Computed values

formula, space group, functional, unit cell volume (Z = 2) [Å³], volume per atom [Å³]
CrNb12O12, "Im-3m, #229", r²SCAN, 613.0, 12.26